{"formula": "Sr2GeSe2S2", "sg": "Ama2", "xc": "DFT-r2SCAN", "powder SHG coefficient [pm/V]": 13.8, "largest nonlinear optical coefficient d with fundamental and second harmonic polarised in the same direction [pm/V]": 19.6, "Miller coefficient [pm/V]": 0.191}